DFT results

compound	symmetry	functional	remark	result
InAlNbTe5	No. 4	r2SCAN+rVV10	the magnetic order is undecided	net moment 1.00 μB/formula unit
elpasolite Rb2KCrF6	-	GGA-PBE	-	magnetic moment 3.0 μB per formula unit